We ran r2SCAN on NbW3Mo6 (space group P21/m) and found that its volume of the unit cell is 318.4 Å³, its number of formula units Z is 2 and its volume per atom is 15.92 Å³.